Simulation summary

- amorphous Zn0.59Si0.21W0.2O1.61: r2SCAN+rVV10 (remark: a learned potential made the glass) electronic dielectric constant 3.42, static dielectric constant 10.4
- amorphous Zn31Al30In26Ga13 oxide: r2SCAN+rVV10 (remark: a learned potential made the glass) electronic dielectric constant 3.68, static dielectric constant 12.0
- amorphous B53Si47 oxynitride with 50% N: r2SCAN+rVV10 (remark: a learned potential made the glass) electronic dielectric constant 2.92, static dielectric constant 5.32
- amorphous SiAlOxNy (Si:Al = 72:28, O:N = 63:37): r2SCAN+rVV10 (remark: a learned potential made the glass) electronic dielectric constant 2.98, static dielectric constant 6.73